Crystal & Symmetry & Functional & Result \\
\hline
Li4CoHfO6 & C2 & r2SCAN+U shifted to the HSE06 gap & n(0) 2.17; electronic part of the relative permittivity (εel) 4.70; n at 589 nm 2.30; long-wavelength birefringence 0.107; birefringence at 589 nm 0.135; Abbe number 10 \\
Li4OsH6 & R-3c & r2SCAN shifted to the HSE06 gap & n(0) 1.98; electronic part of the relative permittivity (εel) 3.94; n at 589 nm 2.04; long-wavelength birefringence 0.016; birefringence at 589 nm 0.020; Abbe number 25 \\
Tl4GeSiS6 & P1 & r2SCAN+rVV10 shifted to the HSE06 gap & n(0) 2.59; electronic part of the relative permittivity (εel) 6.70; n at 589 nm 2.82; long-wavelength birefringence 0.178; birefringence at 589 nm 0.244; direct-transition absorption onset at α = 1 × 10⁴ cm⁻¹ 2.71 eV \\
Ba3LaInS6 & R-3c & r2SCAN+rVV10 shifted to the HSE06 gap & n(0) 2.33; electronic part of the relative permittivity (εel) 5.45; n at 589 nm 2.46; long-wavelength birefringence 0.067; birefringence at 589 nm 0.081; Abbe number 14 \\
Pu(HF2)F2 & Cmcm & r2SCAN shifted to the HSE06 gap & n(0) 1.51; electronic part of the relative permittivity (εel) 2.28; n at 589 nm 1.52; long-wavelength birefringence 0.014; birefringence at 589 nm 0.013; Abbe number 66 \\
Na2Tl2CoF6 & C2/m & r2SCAN+U shifted to the HSE06 gap & n(0) 1.75; electronic part of the relative permittivity (εel) 3.07; n at 589 nm 1.81; long-wavelength birefringence 0.117; birefringence at 589 nm 0.158; Abbe number 18 \\
PrPmO2S & P3m1 & r2SCAN shifted to the HSE06 gap & n(0) 2.18; electronic part of the relative permittivity (εel) 4.76; n at 589 nm 2.24; long-wavelength birefringence 0.002; birefringence at 589 nm 0.001; Abbe number 27 \\
Na2ZrSe2S & C2/m & r2SCAN shifted to the HSE06 gap & n(0) 2.53; electronic part of the relative permittivity (εel) 6.40; n at 589 nm 2.86; long-wavelength birefringence 0.191; birefringence at 589 nm 0.336; direct-transition absorption onset at α = 1 × 10⁴ cm⁻¹ 2.57 eV \\